L12-ordered Pt3Co, +1% biaxial strain in the (110) plane / PBEsol+DMFT / Sommerfeld coefficient: 79.16 mJ/(mol K²)
Cr6UP4 in Pmmn / r2SCAN / convex hull distance ΔE_hull: 23 meV/atom / cohesive energy: 4.18 eV per atom / D(E_F): 0.48 per eV per atom / unenhanced Sommerfeld coefficient γ: 12.5 mJ/(mol K²) / ρ: 7.22 g/cm^3 / formation energy with SOC: -0.555 eV per atom
La2O6S in C2/c / r2SCAN / heat capacity C_v at 50 K: 34.2 J/(mol K) / heat capacity C_v at 100 K: 80.1 J/(mol K) / heat capacity C_v at 200 K: 133.2 J/(mol K) / heat capacity C_v at 298 K: 162.9 J/(mol K) / heat capacity C_v at 600 K: 200.7 J/(mol K) / heat capacity C_v at 1000 K: 215.1 J/(mol K)
Mo0.64Nb0.36 metallic glass / r2SCAN (remark: a learned potential made the glass) / total DOS at the Fermi level: 0.87 per eV per atom / bare electronic specific heat coefficient: 2.4 ×10⁻⁴ k_B/K per atom
a-Se0.63Ge0.31Te0.06 / r2SCAN+rVV10 (remark: a learned potential made the glass) / vibrational entropy at 300 K: 4.83 k_B per atom / ZPE: 28.1 meV/atom
SnZn2CdMg28O32 in I4/mmm / a learned potential, harmonic, on a structure that the potential relaxed and DFT didn't / upper-to-lower edge frequency ratio of the lowest phonon band gap (machine-learning potential, 1 if no gap): 1 / ZPE (MLIP): 69.2 meV/atom / S_vib (298 K, MLIP): 992 J/(mol K)
Ni3Sn2 in which copper replaces 6 of 12 nickel atoms / r2SCAN / volume change relative to the constituent elements: -11.6 % / formation energy (E_form): -0.169 eV/atom / energy above competing phases: 0.0055 eV/atom
Ba2VS2Se2 in I4/mmm, on the lattice of Ba2TaS2Se2 / PBEsol+DMFT / Sommerfeld coefficient: 33.460 mJ/(mol K²)
Hf4GaC2Se in P-6m2 / r2SCAN / convex hull distance ΔE_hull: 21 meV/atom / cohesive energy: 6.82 eV per atom / D(E_F): 0.18 per eV per atom / unenhanced Sommerfeld coefficient γ: 3.36 mJ/(mol K²) / ρ: 11.47 g/cm^3 / formation energy with SOC: -1.065 eV per atom
NiMoSrP2 in I-4m2 / r2SCAN / convex hull distance ΔE_hull: 24 meV/atom / cohesive energy: 4.63 eV per atom / D(E_F): 0.38 per eV per atom / unenhanced Sommerfeld coefficient γ: 4.45 mJ/(mol K²) / ρ: 5.44 g/cm^3
CuIr3Sr2As4 in P-4m2 / r2SCAN / convex hull distance ΔE_hull: 106 meV/atom / cohesive energy: 4.66 eV per atom / D(E_F): 0.53 per eV per atom / unenhanced Sommerfeld coefficient γ: 12.4 mJ/(mol K²) / ρ: 9.77 g/cm^3 / formation energy with SOC: -0.616 eV per atom
TiPtSr2O6 in P21/c / r2SCAN / vibrational entropy at 50 K: 14 J/(mol K) / vibrational entropy at 100 K: 56 J/(mol K) / vibrational entropy at 200 K: 145 J/(mol K) / vibrational entropy at 298 K: 218 J/(mol K) / vibrational entropy at 600 K: 371 J/(mol K) / vibrational entropy at 1000 K: 493 J/(mol K)
LaAuSi in P-6m2 / r2SCAN / convex hull distance ΔE_hull: 13 meV/atom / cohesive energy: 4.93 eV per atom / D(E_F): 0.72 per eV per atom / unenhanced Sommerfeld coefficient γ: 5.10 mJ/(mol K²) / ρ: 8.59 g/cm^3 / formation energy with SOC: -0.959 eV per atom
PdIrHfSc in F-43m / r2SCAN / convex hull distance ΔE_hull: 29 meV/atom / cohesive energy: 6.36 eV per atom / D(E_F): 0.56 per eV per atom / unenhanced Sommerfeld coefficient γ: 5.32 mJ/(mol K²) / ρ: 12.42 g/cm^3 / formation energy with SOC: -0.951 eV per atom
Au2Ag in I41/amd / r2SCAN / convex hull distance ΔE_hull: 1 meV/atom / cohesive energy: 3.30 eV per atom / D(E_F): 0.27 per eV per atom / unenhanced Sommerfeld coefficient γ: 1.92 mJ/(mol K²) / ρ: 15.96 g/cm^3 / formation energy with SOC: -0.063 eV per atom
SnZn3Rh4 in P4/mmm, element: Zn / PBEsol, harmonic / ω_upper/ω_lower for the first phonon band gap (PBEsol, 1 if none): 1 / ZPE (PBEsol): 30.9 meV/atom / vibrational entropy at 298 K (PBEsol): 260.0 J/(mol K) / normalized first moment of the Zn partial phonon DOS (PBEsol): 179 cm-1 / mean force constant of Zn (PBEsol): 131 N/m / 1D u_rms (Zn, 0 K, PBEsol): 0.04 Å
Al6Zn2Sr in P4/mmm / r2SCAN / convex hull distance ΔE_hull: 63 meV/atom / cohesive energy: 3.05 eV per atom / D(E_F): 0.43 per eV per atom / unenhanced Sommerfeld coefficient γ: 9.09 mJ/(mol K²) / ρ: 3.81 g/cm^3
TaO5As in P4/n / r2SCAN / heat capacity C_v at 50 K: 18.2 J/(mol K) / heat capacity C_v at 100 K: 51.8 J/(mol K) / heat capacity C_v at 200 K: 98.7 J/(mol K) / heat capacity C_v at 298 K: 124.6 J/(mol K) / heat capacity C_v at 600 K: 156.8 J/(mol K) / heat capacity C_v at 1000 K: 167.3 J/(mol K)
AlGaPtSc in Amm2 / r2SCAN / convex hull distance ΔE_hull: 28 meV/atom / cohesive energy: 5.04 eV per atom / D(E_F): 0.35 per eV per atom / unenhanced Sommerfeld coefficient γ: 3.28 mJ/(mol K²) / ρ: 8.20 g/cm^3 / formation energy with SOC: -0.997 eV per atom
SnPt2Y in P21/m / r2SCAN / convex hull distance ΔE_hull: 31 meV/atom / cohesive energy: 5.74 eV per atom / D(E_F): 0.36 per eV per atom / unenhanced Sommerfeld coefficient γ: 3.40 mJ/(mol K²) / ρ: 12.25 g/cm^3 / formation energy with SOC: -1.017 eV per atom
Hf3Sc5N8 in R-3m, element: N / r2SCAN, harmonic / upper-to-lower edge frequency ratio of the lowest phonon band gap (r2SCAN, 1 if no gap): 1.18 / ZPVE (r²SCAN): 68.1 meV/atom / phonon entropy at 298 K calculated with r2SCAN: 272 J/(mol K) / mean vibration frequency of nitrogen atoms with the r²SCAN meta-GGA: 499 cm-1 / r²SCAN average force constant of nitrogen: 209 N/m / square root of the one-axis MSD of nitrogen atoms at 0 K calculated with the r²SCAN functional: 0.05 Å
ScHf2Fe9 in R-3m, -3% uniaxial strain along [0001] / PBEsol+DMFT / Sommerfeld coefficient: 156.4 mJ/(mol K²)
IrSc2Y in Cmcm / r2SCAN / convex hull distance ΔE_hull: 61 meV/atom / cohesive energy: 5.44 eV per atom / D(E_F): 1.15 per eV per atom / unenhanced Sommerfeld coefficient γ: 10.80 mJ/(mol K²) / ρ: 6.64 g/cm^3 / formation energy with SOC: -0.609 eV per atom
AgAsSe in Pnma / r2SCAN+rVV10 / convex hull distance ΔE_hull: 48 meV/atom / cohesive energy: 3.04 eV per atom / D(E_F): 0.08 per eV per atom / unenhanced Sommerfeld coefficient γ: 0.54 mJ/(mol K²) / ρ: 5.78 g/cm^3